{"formula": "CaPdF6", "sg": "R-3", "xc": "HSE06", "calculated smallest direct gap [eV]": 4.51}